DFT results

formula, space group, functional, result, expt.
alpha-stannous tungstate, -, r2SCAN, E_hull 2 meV per atom; cohesion energy 5.79 eV/atom; calculated density 7.36 g/cc; energy of formation including the spin-orbit interaction -2.008 eV/atom, SnWO4 (phase not stated): formation enthalpy -1163 kJ/mol (298 K)
Sr2Cu3, P-3m1, r2SCAN+rVV10, E_hull 12 meV per atom; cohesion energy 3.29 eV/atom; calculated density 4.59 g/cc, -
KTP-type potassium vanadyl phosphate, -, r2SCAN+U, E_hull 0.0 meV per atom; calculated density 3.13 g/cc, -
Li4FeP6O18, P1, r2SCAN+U, E_hull 52 meV per atom; calculated density 2.52 g/cc, -
monoclinic Ag3 F6 In1, #14, r2SCAN, E_hull 13 meV per atom; cohesion energy 3.45 eV/atom; calculated density 6.20 g/cc, -
monoclinic Cu3 F12 In1 Rb2, #12, r2SCAN, E_hull 15 meV per atom; cohesion energy 3.78 eV/atom; calculated density 4.23 g/cc, -
triclinic zinc metatitanate, #2, r2SCAN, E_hull 135 meV per atom; cohesion energy 5.47 eV/atom; calculated density 3.80 g/cc, ZnTiO3 (R-3): density 5.16 g/cm³
triclinic C₁₇H₁₂BrClN₂O, #2, r2SCAN+rVV10, E_hull 318 meV per atom; cohesion energy 5.15 eV/atom; calculated density 1.71 g/cc, -
trigonal F1 K2 O2 Rh1, #164, r2SCAN, E_hull 51 meV per atom; cohesion energy 4.06 eV/atom; calculated density 4.63 g/cc, -
rhombohedral Co3 H2 O10 Ra1 V2, #166, r2SCAN+U, E_hull 0.0 meV per atom; calculated density 5.13 g/cc; energy of formation including the spin-orbit interaction -2.013 eV/atom, -
monoclinic manganese(II) pyrophosphate, #14, r2SCAN+U, E_hull 0.0 meV per atom; calculated density 3.74 g/cc, Mn2P2O7 (C2/m): density 3.707 g/cm³ (298 K)
Cu6GeMoS8, F-43m, r2SCAN, E_hull 47 meV per atom; cohesion energy 3.98 eV/atom; calculated density 4.62 g/cc, -
triclinic B1 Ba3 Br3 O3, #2, r2SCAN+rVV10, E_hull 0.0 meV per atom; cohesion energy 5.47 eV/atom; calculated density 4.86 g/cc, -
triclinic Cr1 La2 Li1 O6, #2, r2SCAN+U, E_hull 0.0 meV per atom; calculated density 5.17 g/cc, -
tetragonal Ac1 Mo2 O8 Rb1, #126, r2SCAN, E_hull 0.0 meV per atom; cohesion energy 5.84 eV/atom; calculated density 5.10 g/cc; energy of formation including the spin-orbit interaction -2.646 eV/atom, -
tetragonal Cl6 K3 Ni1, #128, r2SCAN+U+rVV10, E_hull 95 meV per atom; calculated density 2.42 g/cc, -